vertical WSe₂/PtSTe heterostructure of monolayers
functional: r2SCAN+rVV10 with HSE06 band edges
remark: this method failed a lab check: barrier for holes
valence band offset Ev(PtSTe) − Ev(WSe₂): 0.252 eV

vertical SrFI/GaTe heterostructure of monolayers
functional: r2SCAN+rVV10 with HSE06 band edges
remark: this method failed a lab check: barrier for holes
valence band offset Ev(GaTe) − Ev(SrFI): 1.60 eV

vertical SnSb₂Te₄/MoTe₂ heterostructure of monolayers
functional: r2SCAN+rVV10 with HSE06 band edges
remark: this method failed a lab check: barrier for holes
valence band offset Ev(MoTe₂) − Ev(SnSb₂Te₄): -0.114 eV

vertical PdS₂/PtTe₂ heterostructure of monolayers
functional: r2SCAN+rVV10 with HSE06 band edges
remark: this method failed a lab check: barrier for holes
valence band offset Ev(PtTe₂) − Ev(PdS₂): 1.627 eV